Computed values

Q: What does r2SCAN give for Cu₆ZnAl₂ (space group C2/c)?
A: The energy above hull is 52 meV/atom, the cohesive energy is 3.70 eV/atom, the states at Fermi level is 0.22 per eV per atom, the unenhanced Sommerfeld coefficient is 4.68 mJ/(mol K²) and the density is 7.48 g/cm³.

Task: estimate the r2SCAN result for MgAl (space group I41/a).
Answer: energy above hull 40 meV/atom, cohesive energy 2.63 eV/atom, states at Fermi level 0.39 per eV per atom, unenhanced Sommerfeld coefficient 1.82 mJ/(mol K²) and density 2.12 g/cm³

Q: What does r²SCAN+rVV10 give for SnTeSe (space group Pmn21)?
A: The energy above hull is 45 meV/atom, the cohesive energy is 3.16 eV/atom, the states at Fermi level is 0.11 per eV per atom, the unenhanced Sommerfeld coefficient is 0.78 mJ/(mol K²), the density is 6.11 g/cm³ and the formation energy with spin-orbit coupling is -0.272 eV/atom.

Task: estimate the PBEsol+DMFT result for PdNi₅ (space group C2/m).
Answer: electronic heat capacity coefficient γ 143.64 mJ/(mol K²)

Q: What does r2SCAN give for Ag₄TeSe₅ (space group I4/m)?
A: The energy above hull is 17 meV/atom, the cohesive energy is 2.72 eV/atom, the states at Fermi level is 0.45 per eV per atom, the unenhanced Sommerfeld coefficient is 10.7 mJ/(mol K²), the density is 7.24 g/cm³ and the formation energy with spin-orbit coupling is -0.073 eV/atom.

Q: What does PBEsol+DMFT give for MoPt₃ (space group Pm-3m)?
A: The electronic heat capacity coefficient γ is 25.368 mJ/(mol K²).

Q: What does r2SCAN give for Y₂Ru₂O₇ pyrochlore?
A: The vibrational entropy (50 K) is 10 J/(mol K), the vibrational entropy (100 K) is 45 J/(mol K), the vibrational entropy (200 K) is 130 J/(mol K), the vibrational entropy (298 K) is 205 J/(mol K), the vibrational entropy (600 K) is 371 J/(mol K) and the vibrational entropy (1000 K) is 505 J/(mol K).

Task: estimate the r2SCAN result for Eu2Rh5B4 (space group Fmmm).
Answer: energy above hull 0.0 meV/atom, cohesive energy 5.83 eV/atom, states at Fermi level 0.46 per eV per atom, unenhanced Sommerfeld coefficient 11.9 mJ/(mol K²) and density 9.33 g/cm³

Q: What does r²SCAN, harmonic, at constant volume give for Sc3SeS2 (space group P-3m1)?
A: The harmonic heat capacity at 298 K by r2SCAN is 136.8 J/(mol K).

Task: estimate the r2SCAN result for Tl₃Cr₂HfSe₆ (space group C2/m).
Answer: energy above hull 17 meV/atom, cohesive energy 3.76 eV/atom, states at Fermi level 0.20 per eV per atom, unenhanced Sommerfeld coefficient 5.8 mJ/(mol K²), density 7.65 g/cm³ and formation energy with spin-orbit coupling -0.839 eV/atom

Q: What does r2SCAN give for Fe2WAl (space group Fm-3m)?
A: The energy above hull is 64 meV/atom, the cohesive energy is 5.33 eV/atom, the states at Fermi level is 0.36 per eV per atom, the unenhanced Sommerfeld coefficient is 3.36 mJ/(mol K²), the density is 10.5 g/cm³ and the formation energy with spin-orbit coupling is -0.097 eV/atom.

Q: What does r2SCAN give for Sc₄NiZnGa₂ (space group R-3m)?
A: The energy above hull is 27 meV/atom, the cohesive energy is 4.05 eV/atom, the states at Fermi level is 0.47 per eV per atom, the unenhanced Sommerfeld coefficient is 8.88 mJ/(mol K²) and the density is 5.16 g/cm³.

Task: estimate the r2SCAN result for LaPdPtGa (space group P-6m2).
Answer: energy above hull 37 meV/atom, cohesive energy 5.13 eV/atom, states at Fermi level 0.45 per eV per atom, unenhanced Sommerfeld coefficient 4.20 mJ/(mol K²), density 10.26 g/cm³ and formation energy with spin-orbit coupling -0.975 eV/atom

Task: estimate the r²SCAN+rVV10, quasi-harmonic to first order, at constant pressure, with the electrons' part, if any result for InAl₄P₅ (space group I-4).
Answer: heat capacity at constant pressure at 300 K by r2SCAN 209 J/(mol K)

Q: What does r2SCAN give for ScMgAg₂ (space group Fm-3m)?
A: The energy above hull is 0.0 meV/atom, the cohesive energy is 3.13 eV/atom, the states at Fermi level is 0.61 per eV per atom, the unenhanced Sommerfeld coefficient is 5.72 mJ/(mol K²) and the density is 6.26 g/cm³.

Task: estimate the r2SCAN result for MgZr₅ (space group P4/mmm).
Answer: energy above hull 49 meV/atom, cohesive energy 4.99 eV/atom, states at Fermi level 1.18 per eV per atom, unenhanced Sommerfeld coefficient 16.62 mJ/(mol K²) and density 5.73 g/cm³

Task: estimate the r2SCAN result for Sr₂PtAu₂ (space group C2/m).
Answer: energy above hull 44 meV/atom, cohesive energy 4.03 eV/atom, states at Fermi level 0.31 per eV per atom, unenhanced Sommerfeld coefficient 3.60 mJ/(mol K²), density 9.52 g/cm³ and formation energy with spin-orbit coupling -0.786 eV/atom

Q: What does PBEsol+DMFT give for VWP2 (space group Imm2)?
A: The electronic heat capacity coefficient γ is 5.492 mJ/(mol K²).

Q: What does PBEsol+DMFT give for CaRh2AlSi (space group I4mm) (at 5 GPa)?
A: The electronic heat capacity coefficient γ is 4.685 mJ/(mol K²).

Q: What does r2SCAN give for Cr₄Zn₂CN (space group P-3m1)?
A: The energy above hull is 92 meV/atom, the cohesive energy is 3.83 eV/atom, the states at Fermi level is 0.48 per eV per atom, the unenhanced Sommerfeld coefficient is 8.96 mJ/(mol K²) and the density is 6.58 g/cm³.

Q: What does PBEsol+DMFT give for ScTiPbN (space group P6₃mc)?
A: The electronic heat capacity coefficient γ is 5.960 mJ/(mol K²).

Task: estimate the r2SCAN result for Sr₂NiCu₃Si₂ (space group P3m1).
Answer: energy above hull 6 meV/atom, cohesive energy 4.02 eV/atom, states at Fermi level 0.39 per eV per atom, unenhanced Sommerfeld coefficient 7.44 mJ/(mol K²) and density 5.20 g/cm³

Task: estimate the r2SCAN result for MoNiGa (space group Imma).
Answer: energy above hull 45 meV/atom, cohesive energy 4.62 eV/atom, states at Fermi level 0.55 per eV per atom, unenhanced Sommerfeld coefficient 3.87 mJ/(mol K²) and density 9.59 g/cm³

Task: estimate the r2SCAN result for LaPt (space group Cmcm).
Answer: isochoric heat capacity (50 K) 31.6 J/(mol K), isochoric heat capacity (100 K) 44.0 J/(mol K), isochoric heat capacity (200 K) 48.2 J/(mol K), isochoric heat capacity (298 K) 49.2 J/(mol K), isochoric heat capacity (600 K) 49.8 J/(mol K) and isochoric heat capacity (1000 K) 49.8 J/(mol K)

Q: What does r2SCAN give for Ti₆RuSi₂ (space group P-62m)?
A: The energy above hull is 109 meV/atom, the cohesive energy is 5.42 eV/atom, the states at Fermi level is 0.92 per eV per atom, the unenhanced Sommerfeld coefficient is 19.44 mJ/(mol K²) and the density is 5.23 g/cm³.

Q: What does r2SCAN give for Cu₉S₈ (space group Fm-3m)?
A: The energy above hull is 61 meV/atom, the cohesive energy is 3.68 eV/atom, the states at Fermi level is 0.97 per eV per atom, the unenhanced Sommerfeld coefficient is 38.9 mJ/(mol K²) and the density is 4.89 g/cm³.
Experimentally, Cu9S8 (yarrowite, P-3m1) has a density of 4.89 g/cm³ (from X-ray cell).

Q: What does PBEsol+DMFT give for Ti₆In₂N (space group Fm-3m)?
A: The electronic heat capacity coefficient γ is 52.281 mJ/(mol K²).

Task: estimate the r2SCAN result for SrPt₅Si₂ (space group Immm).
Answer: energy above hull 4 meV/atom, cohesive energy 5.82 eV/atom, states at Fermi level 0.31 per eV per atom, unenhanced Sommerfeld coefficient 5.84 mJ/(mol K²), density 13.62 g/cm³ and formation energy with spin-orbit coupling -0.843 eV/atom

Q: What does r2SCAN give for Y6PdP2Se3 (space group C2/m)?
A: The energy above hull is 46 meV/atom, the cohesive energy is 5.41 eV/atom, the states at Fermi level is 0.48 per eV per atom, the unenhanced Sommerfeld coefficient is 13.6 mJ/(mol K²) and the density is 5.47 g/cm³.

Task: estimate the r²SCAN+U result for MnTi2O5 (space group Cmcm).
Answer: isochoric heat capacity (50 K) 16.0 J/(mol K), isochoric heat capacity (100 K) 56.0 J/(mol K), isochoric heat capacity (200 K) 118.4 J/(mol K), isochoric heat capacity (298 K) 151.2 J/(mol K), isochoric heat capacity (600 K) 184.0 J/(mol K) and isochoric heat capacity (1000 K) 193.6 J/(mol K)

Q: What does r²SCAN, harmonic, at constant volume give for NaLiBe3O4 (space group I4/m)?
A: The harmonic heat capacity at 298 K by r2SCAN is 136.8 J/(mol K).

Task: estimate the r2SCAN result for La2CSe (space group R-3m).
Answer: energy above hull 57 meV/atom, cohesive energy 5.73 eV/atom, states at Fermi level 0.04 per eV per atom, unenhanced Sommerfeld coefficient 0.36 mJ/(mol K²) and density 6.15 g/cm³